First-principles data

DFT-PBEsol predicts that Ba2SF2 (space group P-3m1) has a n_avg (long-wavelength limit, mean over directions) of 1.852 and a ne − no of -0.066.
DFT-PBEsol gives trigonal Ba3STe2 (space group #164) a n_avg (long-wavelength limit, mean over directions) of 2.446.